Calculated properties

Crystal	Symmetry	Functional	Formation energy per atom [eV per atom]
Ba3Cu3Si2	Cmcm	rev-vdW-DF2	-0.24
cubic Ti$_{5}$Cu$_{8}$Zn$_{3}$	Pm$\bar{3}$m, #221	DFT-r2SCAN	-0.12
Ca3VPd12	P4/mmm	DFT-r2SCAN	-0.46
Na12Co4(CO3)4(PO4)3(SeO4)	P1	r²SCAN+U	-1.97
MgCePd2P2	P-3m1	PET-OMat-S (machine-learned potential)	-1.00
orthorhombic Y$_{5}$ScZn$_{4}$	Pmmm, #47	DFT-r2SCAN	-0.29
monoclinic CuNi(SO$_{4}$)$_{2}$	P2$_{1}$/c, #14	r²SCAN+U	-1.43
triclinic C$_{16}$H$_{17}$IO$_{3}$	P$\bar{1}$, #2	r²SCAN+rVV10	-0.13
Ta4W3Rh	Pmmm	DFT-r2SCAN	-0.22
BeZnS2	Pmn21	DFT-PBEsol	-0.95
tetragonal V$_{2}$WRh	P4/mmm, #123	vdW-DF-cx	-0.19
sursassite (Mn$_{2}$Al$_{3}$Si$_{3}$O$_{11}$(OH)$_{3}$)	-	r²SCAN0	-2.71